{"formula": "LaVF5", "sg": "C2/c, no. 15", "xc": "r²SCAN+U", "M_tot [μB per formula unit]": 3.00}
{"formula": "DyScTe2", "sg": "R-3m, no. 166", "xc": "PBEsol", "remark": "another spin order may be lower", "magnetic moment per formula unit [μB]": 4.33}
{"formula": "Pb27RhTi2O33", "sg": "P1", "xc": "r²SCAN+rVV10", "remark": "the magnetic order is undecided", "total spin moment [μB per formula unit]": 1.00}
{"formula": "rocksalt ThGe", "xc": "PBE", "M_tot [μB per formula unit]": 0.00}
{"formula": "SrCu2Ge2", "sg": "I4/mmm, no. 139", "xc": "r2SCAN", "magnetic moment [μB/formula unit]": 0.00}
{"formula": "PbF2", "sg": "P4_12_12, no. 92", "xc": "r2SCAN", "M_tot [μB per formula unit]": 0.00}
{"formula": "FeInIrS5", "sg": "P-1", "xc": "r²SCAN+rVV10", "total magnetic moment [μB per formula unit]": 0.00}
{"formula": "BaScZr2N4", "sg": "R-3m", "xc": "r2SCAN", "total magnetic moment per formula unit [μB]": 0.00}
{"formula": "NaMgAs", "sg": "P4/nmm, no. 129", "xc": "r2SCAN", "total magnetic moment [μB per formula unit]": 0.00}
{"formula": "VHf2SSe5", "sg": "Cm", "xc": "LDA", "remark": "another spin order may be lower", "M_tot [μB per formula unit]": 1.10}
{"formula": "WNCl3", "sg": "P4_2nm, no. 102", "xc": "r²SCAN+U+rVV10", "net moment [μB/formula unit]": 0.00}
{"formula": "Li3P", "sg": "P6_3/mmc, no. 194", "xc": "LDA", "net moment m per formula unit [μ_B]": 0.00}
{"formula": "CrOCl", "sg": "Pmmn, no. 59", "xc": "r2SCAN", "net moment per formula unit [μB]": 3.0}
{"formula": "BiVO2Se2", "sg": "P-6m2, no. 187", "xc": "PBE+D3(BJ)", "total magnetic moment [μB per formula unit]": 0.39}
{"formula": "Ag2SrO2", "sg": "I41/amd", "xc": "r²SCAN+rVV10", "net magnetic moment [μB per formula unit]": 0.00}
{"formula": "TaFe4", "sg": "I4/m, no. 87", "xc": "r2SCAN", "magnetic moment [μB per formula unit]": 8.53}
{"formula": "CrTi2O5", "sg": "C2/c", "xc": "HSE06", "total spin moment [μB/formula unit]": 2.0}
{"formula": "Ga2V2O7", "sg": "C2/m, no. 12", "xc": "HISS", "remark": "another spin order may be lower", "magnetic moment per formula unit [μB]": 2.00}
{"formula": "Ba3Sc4O9", "sg": "R-3m, no. 166", "xc": "r2SCAN", "total magnetic moment per formula unit [μB]": 0.00}
{"formula": "GeTa52Se27", "sg": "I4, no. 79", "xc": "r²SCAN+D4", "total magnetic moment [μB per formula unit]": 0.00}
{"formula": "RbZnSb2", "sg": "P4/nmm, no. 129", "xc": "r²SCAN+rVV10", "net moment per formula unit [μB]": 0.00}
{"formula": "CsGaTi2O6", "sg": "Immm", "xc": "r²SCAN+rVV10", "magnetic moment per formula unit [μB]": 0.00}
{"formula": "LiSrNiF6", "sg": "Cc, no. 9", "xc": "r²SCAN+U", "remark": "the magnetic order is undecided", "magnetic moment per formula unit [μB]": 1.00}
{"formula": "IrCuB", "sg": "Fdd2, no. 43", "xc": "r2SCAN", "magnetic moment [μB per formula unit]": 0.00}
{"formula": "CaSn(BO3)2", "sg": "P-31c, no. 163", "xc": "r2SCAN", "magnetic moment [μB per formula unit]": 0.00}
{"formula": "KLiSn2Te3", "sg": "Pmn2_1, no. 31", "xc": "r²SCANh", "total spin moment [μB/formula unit]": 0.00}
{"formula": "Ga4BiSb3", "sg": "P-43m, no. 215", "xc": "r²SCAN+rVV10", "total spin moment [μB per formula unit]": 0.00}
{"formula": "CrV3O6", "sg": "Ia-3, no. 206", "xc": "r²SCAN+U", "remark": "the magnetic order is undecided", "total spin moment [μB/formula unit]": 0.00}
{"formula": "Ba5Si8O21", "sg": "C2/c, no. 15", "xc": "r2SCAN", "magnetic moment [μB per formula unit]": 0.00}
{"formula": "GdCoGe3", "sg": "I4mm", "xc": "LDA+U", "remark": "other calculations of this phase find no net moment", "net moment m per formula unit [μ_B]": 7.04}
{"formula": "Na2CoTiO4", "sg": "P2/c", "xc": "r2SCAN", "magnetic moment [μB per formula unit]": 3.00}
{"formula": "Ba2YCu4O8 (Y124)", "xc": "BEEF-vdW", "magnetic moment [μB per formula unit]": 0.00}